When Ba2Sr(BO3)2 (space group R-3m, No. 166) is calculated with r²SCAN, the electron mass (in the ab plane) is 0.72 m_e and the electron mass (along c) is 0.42 m_e.
When CaYbNBr (space group R3m, No. 160) is calculated with r²SCAN, the r2SCAN gap without the coupling is 0.10 eV.
We ran HSE on Ba3BeZr6Cl18 (space group R-3c, No. 167) and found that its calculated band gap is 1.69 eV.
We ran HSE on Mg at the Ga position in monoclinic gallium(III) sulfide (site 4a: 0 0.07 0) (remark: further charges may be stable) and found that its transition level above valence band (0/-1) is 0.61 eV and its transition level below conduction band (0/-1) is 2.34 eV.